DFT results

Crystal & Space group & Method & Long-wavelength limit of the optical refractive index n_∞ & High-frequency dielectric constant ε_∞ & Index of refraction at 589 nm & Long-wavelength birefringence & Δn(589 nm) & Abbe coefficient \\
\hline
LiAg2BrCl2 & Cmc2_1 & r²SCAN+rVV10 shifted to the HSE06 gap & 1.88 & 3.53 & 1.93 & 0.061 & 0.071 & 25 \\